SrCaAuBi [F-43m]; r2SCAN+rVV10 and r2SCAN; isotropic average of the electronic dielectric tensor 27.65
half-Heusler HfRhBi; DFT (r2SCAN); isotropic average of the electronic dielectric tensor 18.46
Hg2TeO3 [Pma2]; r2SCAN+rVV10 and r2SCAN; isotropic average of the electronic dielectric tensor 4.98
monoclinic BaSe₂ (barium diselenide) [C2/c]; DFT (r2SCAN); isotropic average of the electronic dielectric tensor 6.60; ⟨ε_static⟩ 10.8; average polar phonon energy 16 meV; average phonon energy 13 meV